Simulation summary

Ba2LaRuO6 (P-1) / SevenNet-l3i5+D3(BJ) (machine-learned potential) (remark: not the ground state) / unit cell volume (10 atoms) 158.4 Å³
Ba2Sr4PbSnO2 (P-4m2) / LDA / volume of the unit cell (10 atoms) 275.1 Å³
TbAl (Pbcm) / r²SCAN / unit cell volume 375.0 Å³ / number of atoms in the cell 16
Ag3Sn4 (Amm2) / GGA-PBEsol / volume of the unit cell (Z = 2) 310.9 Å³ / volume per atom 22.21 Å³
TmSc4Ag5 (P4/mmm) / r²SCAN / unit cell volume (10 atoms) 204.3 Å³ / volume per atom 20.43 Å³
Te4O9 (R-3) / r²SCAN+D4 / unit cell volume (hexagonal axes, Z = 6) 1101 Å³ / volume per atom 14.12 Å³
BiSbS2O6F2 (Pm) / optPBE-vdW / cell volume V (Z = 1) 207.9 Å³
Zn2Cd4SeTe5 (P3m1) / GGA-PBEsol / volume of the unit cell (12 atoms) 371.7 Å³